First-principles data

Task: estimate the PBEsol result for LiInGe2O6 in R3.
Answer: formation energy per atom -1.7 eV atom⁻¹

Q: What does r2SCAN give for Al7Cu5Np in Imm2, orthorhombic?
A: The DOS(E_F) (with SOC) is 0.26 per eV per atom.

Task: estimate the r2SCAN result for Ca2MgZn4In3 in P-4m2.
Answer: average QTAIM atomic volume of Ca 15.8 Å3, average QTAIM atomic volume of Mg 8.1 Å3, average QTAIM atomic volume of Zn 23.9 Å3 and average QTAIM atomic volume of In 29.6 Å3

Q: What does r2SCAN+rVV10 with HSE06 band edges give for AlB2-type yttrium disilicide (11-20) deposited on hexagonal indium nitride (10-10) (remark: this method failed a lab check: a barrier's change between two metals on one substrate)?
A: The n-type SBH is -0.73 eV and the p-type SBH is 1.41 eV.

Task: estimate the HSE06 with spin–orbit coupling result for hole transport in C6H6KNaO7 in P-1, triclinic.
Answer: maximum PF/τ at 300 K 22 ×10¹⁰ W/(m K² s) and maximum PF/τ at 600 K 19 ×10¹⁰ W/(m K² s)

Task: estimate the r2SCAN+rVV10 result for amorphous Sn0.42Zn0.27Al0.25Ga0.06Ox (remark: a learned potential made the glass).
Answer: glass-limit thermal conductivity at 300 K from Cahill's formula 1.0 W/(m·K), high-temperature k_min from the Cahill model 1.2 W/(m·K), longitudinal sound speed c_L 5.44 km s⁻¹ and v_T 2.90 km s⁻¹

Task: estimate the r2SCAN+rVV10 result for amorphous Si0.59Al0.33Li0.08Ox (remark: a learned potential made the glass; the cells have voids; this method failed its lab check; its conductivities tend to be low).
Answer: thermal conductivity (Allen-Feldman, 300 K) 1.02 W/(m·K) and heat diffusivity at 300 K 0.533 mm²/s

Q: What does r2SCAN with spin–orbit coupling give for electrons in pyrite-type PtP2 in Pa-3 (remark: The undoped crystal's own electrons and holes change the coefficient by 10 μV/K or more up to 10¹⁸ per cm³ at 900 K, and the second set's often at heavier doping and lower temperature too. Those values hang on the gap, and on giving electrons and holes the same relaxation time. r2SCAN usually makes a gap too narrow. HSE06 gives these bands a gap of 1.69 eV)?
A: The maximum PF/τ at 300 K is 24 ×10¹⁰ W/(m K² s), the maximum PF/τ at 600 K is 64 ×10¹⁰ W/(m K² s) and the maximum PF/τ at 900 K is 100 ×10¹⁰ W/(m K² s).